Q: What does r2SCAN give for Fe2 Pt1 V1 (space group P4/mmm, #123)?
A: The colour CIELAB (L*) is 84, the colour CIELAB (a*) is -2, the colour CIELAB (b*) is 1 and the colour CIELAB (C*) is 3.

Task: estimate the BLYP result for a neutral native Ca interstitial ($\mathrm{Ca_{i}}$) in Ca2 Pt1 Sr1 (space group Pnma, #62) (32-atom host supercell) (remark: doubtful: a missing or small moment may come from starting with too little spin, or none).
Answer: net spin moment of the cell 0.000 μB and largest spin moment on one atom 0.000 μB

Q: What does r2SCAN give for Mn5As (space group Cmmm) (remark: doubtful: it relaxed to a cell whose proportions differ from the given one's by over 8%)?
A: The longitudinal speed of sound in a polycrystal is 4.409 km/s, the transverse speed of sound in a polycrystal is 2.708 km/s and the elastic Debye temperature is 357.6 K.

Q: What does r2SCAN+D3(BJ) give for As1 P1 Se8 Ti2 (space group C2/m, #12) ((001) plane strained biaxially by -2.4%)?
A: The volume is 21.5 Å³ per atom.

Task: estimate the rVV10 result for HfTiSe4 (space group P2/m).
Answer: lowest optical phonon at the zone centre (negative if imaginary) -82.88 cm⁻¹

Task: estimate the r2SCAN with HSE06 band edges result for antisite Zn on the S sublattice ($\mathrm{Zn_{S}}$) in Be1 S5 Zn4 (space group I$\bar{4}$m2, #119) (Wyckoff position 2c at (0, 0.5, 0.25), growth conditions giving the defect its lowest formation energy).
Answer: formation energy with Fermi level at valence band top (charge -2) 9.55 eV and formation energy with Fermi level at valence band top (charge -3) 14.10 eV

Q: What does r2SCAN give for Cu1 Ga3 Sr1 (space group I4mm, #107)?
A: The resistivity times mean free path along worst axis is 15.4 ×10⁻¹⁶ Ω m².

Q: What does PBEsol+SOC give for Al2 Ba1 Sn2 Sr2 (space group Immm, #71)?
A: The resistivity at 300 K is 64.0 μΩ cm.

Task: estimate the r2SCAN+U result for Y2MoO5 (space group Pnma) (at 300 K).
Answer: lattice thermal conductivity 8.3 W/(m K), isotopically pure lattice thermal conductivity 8.3 W/(m K), lattice thermal conductivity in 100 nm grains 5.3 W/(m K), lattice thermal diffusivity 2.9 mm²/s, isochoric heat capacity 2.84 MJ/(m³ K) and heat capacity weighted anharmonic linewidth percent of frequency 1.6

Task: estimate the r2SCAN result for Ga2 La1 Zr2 (space group I4/mmm, #139).
Answer: plasma frequency 3.89 eV, rms Fermi velocity 4.35 ×10⁵ m/s, resistivity times mean free path 15.3 ×10⁻¹⁶ Ω m², lowest plasma frequency 3.63 eV, highest plasma frequency 4.36 eV and resistivity times mean free path along best axis 12.8 ×10⁻¹⁶ Ω m²

Task: estimate the r2SCAN result for Co2 La1 Zn2 (space group I4/mmm, #139).
Answer: bulk modulus 104 GPa

Q: What does r2SCAN+U give for O4 Ta1 V1 (space group P2/c, #13)?
A: The elastic constant (C11) is 304 GPa, the elastic constant (C12) is 183 GPa, the elastic constant (C13) is 169 GPa, the elastic constant (C22) is 345 GPa, the elastic constant (C23) is 141 GPa and the elastic constant (C33) is 357 GPa.